Computed values

Within HSE06 hybrid DFT, InGa₂As₂Sb in Cm is found to have a unit cell volume (Z = 4) of 643.8 Å³.
LaAlInN₃ in P3m1 was studied in GGA-PBEsol, where its conventional cell volume equals 76.72 Å³, its number of formula units Z equals 1 and its volume per atom equals 12.79 Å³.